Computed values

formula  method  remark  result
monolayer PtS2 on Td-WTe2  r2SCAN+rVV10  -  unrelaxed W_sep 0.308 J/m²; interfacial separation d_int 3.111 Å; work function Φ of the contact 4.686 eV; sheet-induced vacuum level shift 0.236 eV
NiTe2/single-layer SnSe2 contact  r2SCAN+rVV10  -  unrelaxed W_sep 0.362 J/m²; interfacial separation d_int 3.01 Å; work function Φ of the contact 4.63 eV; sheet-induced vacuum level shift 0.556 eV
graphite/single-layer GaSe contact  r2SCAN+rVV10  -  unrelaxed W_sep 0.280 J/m²; interfacial separation d_int 3.48 Å; work function Φ of the contact 4.32 eV; sheet-induced vacuum level shift 0.224 eV
Ti(0001)/single-layer GeS contact  r2SCAN+rVV10  the sheet didn't stay whole  unrelaxed W_sep 5.248 J/m²; work function Φ of the contact 4.628 eV; sheet-induced vacuum level shift 0.227 eV
monolayer SnS2 on As(0001)  r2SCAN+rVV10  -  unrelaxed W_sep 0.336 J/m²; interfacial separation d_int 2.91 Å; work function Φ of the contact 4.25 eV; sheet-induced vacuum level shift 0.880 eV